r2SCAN run on Hf4 Ni1 Si1 (I422) finished: reflectivity at 450 nm = 48 %, reflectivity at 550 nm = 49 %, reflectivity at 633 nm = 60 %, reflectivity at 650 nm = 60 %
r2SCAN run on Ag1 Al2 Sr1 Zn1 (Imm2) finished: reflectivity at 450 nm = 53 %, reflectivity at 550 nm = 57 %, reflectivity at 633 nm = 62 %, reflectivity at 650 nm = 62 %
r2SCAN+rVV10 run on Bi2 Cu2 Sr1 (P21/m) finished: reflectivity at 450 nm = 48 %, reflectivity at 550 nm = 45 %, reflectivity at 633 nm = 44 %, reflectivity at 650 nm = 43 %
r2SCAN run on Ba1 Ni5 Si2 (Immm) finished: reflectivity at 450 nm = 50 %, reflectivity at 550 nm = 55 %, reflectivity at 633 nm = 59 %, reflectivity at 650 nm = 60 %
r2SCAN run on Ba2 Ga3 Ni4 Sn1 (P-4m2) finished: reflectivity at 450 nm = 43 %, reflectivity at 550 nm = 56 %, reflectivity at 633 nm = 61 %, reflectivity at 650 nm = 62 %
r2SCAN run on B1 Mn1 Ti1 (P-62m) finished: reflectivity at 450 nm = 49 %, reflectivity at 550 nm = 47 %, reflectivity at 633 nm = 55 %, reflectivity at 650 nm = 55 %
r2SCAN run on Zr8C4N3 (C2/m) finished: reflectivity at 450 nm = 34 %, reflectivity at 550 nm = 46 %, reflectivity at 633 nm = 50 %, reflectivity at 650 nm = 50 %
r2SCAN run on Ga2 Mn1 Rh1 (P4/mmm) finished: reflectivity at 450 nm = 45 %, reflectivity at 550 nm = 43 %, reflectivity at 633 nm = 51 %, reflectivity at 650 nm = 52 %
r2SCAN run on La2Cu2In (Cmmm) finished: reflectivity at 450 nm = 50 %, reflectivity at 550 nm = 54 %, reflectivity at 633 nm = 53 %, reflectivity at 650 nm = 54 %
r2SCAN run on tetragonal LaPt2Ge2 finished: reflectivity at 450 nm = 43 %, reflectivity at 550 nm = 41 %, reflectivity at 633 nm = 53 %, reflectivity at 650 nm = 54 %
r2SCAN run on Al2 Ru1 (I4/mmm) finished: reflectivity at 450 nm = 51 %, reflectivity at 550 nm = 44 %, reflectivity at 633 nm = 44 %, reflectivity at 650 nm = 43 %
r2SCAN run on antiperovskite Lu3InN (Pm-3m) finished: reflectivity at 450 nm = 50 %, reflectivity at 550 nm = 50 %, reflectivity at 633 nm = 51 %, reflectivity at 650 nm = 52 %
r2SCAN run on NiPtGe2 (Pmc21) finished: reflectivity at 450 nm = 48 %, reflectivity at 550 nm = 54 %, reflectivity at 633 nm = 56 %, reflectivity at 650 nm = 55 %
r2SCAN run on DyH2 (Fm-3m) finished: reflectivity at 450 nm = 29 %, reflectivity at 550 nm = 20 %, reflectivity at 633 nm = 7 %, reflectivity at 650 nm = 4 %
r2SCAN run on Cd2Re2O7 (Fd-3m) finished: reflectivity at 450 nm = 16 %, reflectivity at 550 nm = 10 %, reflectivity at 633 nm = 20 %, reflectivity at 650 nm = 24 %
r2SCAN run on Ag1 Pd1 Sb2 Sr1 (P4/nmm) finished: reflectivity at 450 nm = 36 %, reflectivity at 550 nm = 26 %, reflectivity at 633 nm = 39 %, reflectivity at 650 nm = 44 %